{"compound": "MgNiMnF6", "space_group": "P-31c", "method": "r2SCAN+U", "quadrupole coupling size (Ni) [MHz]": 0.339, "highest NQR line (Ni) [MHz]": 0.170, "field gradient Vzz (Mn) [×10²¹ V/m²]": 0.101, "field gradient's asymmetry (Mn)": 0.00, "quadrupole coupling size (Mn) [MHz]": 0.808, "highest NQR line (Mn) [MHz]": 0.243}